formula & symmetry & method & average volume per atom [Å^3/atom] \\
\hline
half-Heusler ScPdSb & - & r²SCAN & 21.3 \\
NaAg$_2$AlF$_6$ & R$\bar{3}$ & GGA-PBEsol & 12.5 \\
Ti4MoWAl6 & C2/m & HISS & 15.5 \\
PbGeTe$_4$ & I422 & LDA & 29.3 \\